Computed values

FeMnS2 (P-4m2) (absolute temperature 300 K) was studied in r2SCAN+rVV10, where its frequency at 50% cumulative lattice thermal conductivity equals 55 cm^-1 and its frequency at 90% cumulative lattice thermal conductivity equals 138 cm^-1.
Within r2SCAN, Zn2BaO3 (Immm) (absolute temperature 300 K) is found to have a frequency at 50% cumulative lattice thermal conductivity of 60 cm^-1 and a frequency at 90% cumulative lattice thermal conductivity of 270 cm^-1.
Pt3Ta2S8 (Pbam) (absolute temperature 300 K) was studied in r2SCAN, where its frequency at 50% cumulative lattice thermal conductivity equals 51 cm^-1 and its frequency at 90% cumulative lattice thermal conductivity equals 123 cm^-1.
Within r2SCAN, HfLa2O5 (Pnma) (absolute temperature 300 K) is found to have a frequency at 50% cumulative lattice thermal conductivity of 46 cm^-1 and a frequency at 90% cumulative lattice thermal conductivity of 335 cm^-1.
Within r2SCAN, BaPdTeO6 (P312) (at 600 K) is found to have a frequency at 50% cumulative lattice thermal conductivity of 73 cm^-1 and a frequency at 90% cumulative lattice thermal conductivity of 267 cm^-1.
ZnFeC2O6 (P-1) (absolute temperature 300 K) was studied in r2SCAN+U, where its frequency at 50% cumulative lattice thermal conductivity equals 88 cm^-1 and its frequency at 90% cumulative lattice thermal conductivity equals 235 cm^-1.
Sn2CaO3 (Pnma) (absolute temperature 600 K) was studied in r2SCAN+rVV10, where its frequency at 50% cumulative lattice thermal conductivity equals 38 cm^-1 and its frequency at 90% cumulative lattice thermal conductivity equals 151 cm^-1.
ZnTmCsTe3 (Cmcm) (absolute temperature 300 K) was studied in r2SCAN+rVV10, where its frequency at 50% cumulative lattice thermal conductivity equals 33 cm^-1 and its frequency at 90% cumulative lattice thermal conductivity equals 78 cm^-1.